Ba4LaNb3O12 (Fmm2); DFT-r2SCAN; electrons per atom (filled shells, Nb 4d) 2.8; band centre from the Fermi level (filled shells, Nb 4d) -5.70 eV; electrons per atom (filled shells, O 2p) 5.0; band centre from the Fermi level (filled shells, O 2p) -5.26 eV
Ac3PuRb3S8 (R-3m); r2SCAN+rVV10; electrons per atom (filled shells, Rb 4p) 6.0; band centre from the valence band top (filled shells, Rb 4p) -10.11 eV; electrons per atom (filled shells, Ac 6d) 1.7; electrons per atom (filled shells, Ac 5f) 0.5; band centre from the valence band top (filled shells, Ac 5f) -2.34 eV; electrons per atom (filled shells, Pu 6d) 2.4